formula; symmetry; functional; energy above hull (E_hull) [meV per atom]; mass density [g/cm3]
Sr2Ni(BO3)2; C2/m, no. 12; r2SCAN+U; 1; 4.71